First-principles data

Formula; Space group; Method; Result
CaLiSeF; No. 129; HSE; "volume of the conventional unit cell 136.8 Å³; number of atoms in the cell 8"
TiW₂CN₂; No. 38; GGA-PBEsol; "volume of the conventional unit cell (Z = 2) 120.3 Å³; volume per atom 10.02 Å³"
NaKS; No. 129; r²SCAN; "volume of the conventional unit cell 165.4 Å³; number of formula units Z 2"
NbSiC; P4/nmm; PET-MAD-S 1.6 (machine-learned potential); volume of the conventional unit cell (Z = 2) 72.02 Å³